When Lu2RuZn [Fm-3m] is calculated with DFT (r2SCAN), the unit cell volume is 308.0 Å³, the number of atoms in the cell is 16 and the volume per atom is 19.25 Å³.